Computed values

When Sn2Ni9Ge in P4/mmm is calculated with r2SCAN meta-GGA, the formation energy relative to the convex hull is 9 meV per atom, the crystal binding energy relative to isolated atoms is 4.52 eV per atom, the N(EF) is 0.46 per eV per atom, the Sommerfeld constant without mass enhancement is 13.1 mJ/(mol K²), the density is 9.63 g cm⁻³ and the spin-orbit-corrected formation energy per atom is -0.161 eV per atom.

We ran r2SCAN meta-GGA on Sn7Gd3 in Cmmm and found that its formation energy relative to the convex hull is 7 meV per atom, its crystal binding energy relative to isolated atoms is 4.04 eV per atom, its N(EF) is 0.40 per eV per atom, its Sommerfeld constant without mass enhancement is 9.4 mJ/(mol K²), its density is 8.20 g cm⁻³ and its spin-orbit-corrected formation energy per atom is -0.553 eV per atom.

When Y5Ge3C in P63/mcm is calculated with r2SCAN meta-GGA, the formation energy relative to the convex hull is 34 meV per atom, the crystal binding energy relative to isolated atoms is 5.29 eV per atom, the N(EF) is 0.70 per eV per atom, the Sommerfeld constant without mass enhancement is 14.85 mJ/(mol K²) and the density is 5.52 g cm⁻³.

We ran r2SCAN meta-GGA on ZnPtPdBa in R3m and found that its formation energy relative to the convex hull is 71 meV per atom, its crystal binding energy relative to isolated atoms is 4.00 eV per atom, its N(EF) is 0.39 per eV per atom, its Sommerfeld constant without mass enhancement is 3.68 mJ/(mol K²), its density is 8.91 g cm⁻³ and its spin-orbit-corrected formation energy per atom is -0.658 eV per atom.

When PtFe2 in Immm is calculated with r2SCAN meta-GGA, the formation energy relative to the convex hull is 32 meV per atom, the crystal binding energy relative to isolated atoms is 5.22 eV per atom, the N(EF) is 0.55 per eV per atom, the Sommerfeld constant without mass enhancement is 3.93 mJ/(mol K²), the density is 12.71 g cm⁻³ and the spin-orbit-corrected formation energy per atom is -0.212 eV per atom.

We ran r2SCAN meta-GGA on NiSc in Cmcm and found that its formation energy relative to the convex hull is 27 meV per atom, its crystal binding energy relative to isolated atoms is 4.78 eV per atom, its N(EF) is 0.72 per eV per atom, its Sommerfeld constant without mass enhancement is 3.42 mJ/(mol K²) and its density is 5.28 g cm⁻³.

We ran r2SCAN meta-GGA on PtNi2Sb6 in P-31m and found that its formation energy relative to the convex hull is 40 meV per atom, its crystal binding energy relative to isolated atoms is 3.63 eV per atom, its N(EF) is 0.27 per eV per atom, its Sommerfeld constant without mass enhancement is 5.76 mJ/(mol K²), its density is 8.73 g cm⁻³ and its spin-orbit-corrected formation energy per atom is -0.257 eV per atom.

When Cr3AgO9 in C2221 is calculated with r2SCAN+U, the formation energy relative to the convex hull is 112 meV per atom, the N(EF) is 0.19 per eV per atom, the Sommerfeld constant without mass enhancement is 5.9 mJ/(mol K²) and the density is 3.44 g cm⁻³.